DFT results

Formula; Symmetry; Theory; Dominant Raman mode frequency [1/cm]; Area percentage of the strongest Raman peak; Scattering efficiency per unit path length and solid angle of the strongest Raman peak [×10⁻⁹ per cm per sr]; Raman scattering efficiency dS/dΩ summed over all modes [×10⁻⁹ per cm per sr]; Mean ε∞
YBO3; Cmcm, no. 63; r²SCAN; 264; 13; 15; 120; 3.34
Ba3Bi2Te2S4; R-3m; r2SCAN+rVV10 and r2SCAN; 104; 70; 19000; 28000; 8.63
AsOF3; P1; r2SCAN+rVV10 and r2SCAN; 618; 24; 64; 270; 2.31
Ca3Ga4O9; Cmm2, no. 35; r²SCAN; 701; 6; 13; 220; 3.28